| Formula | Symmetry | Theory | Remark | Result |
|---|---|---|---|---|
| MgRbBO3 | P2_13 | r2SCAN | - | magnetic moment 0.00 μB per formula unit |
| MnGe2I6 | C2/m | HSE06 | another spin order may be lower | net moment per formula unit 5.00 μB |
| CuNiCsP2 | P4/nmm | r2SCAN | - | total magnetic moment 0.00 μB per formula unit |
| Sn15Cu48Cr | Fmm2 | r2SCAN | the magnetic order is undecided | total magnetic moment 0.00 μB per formula unit |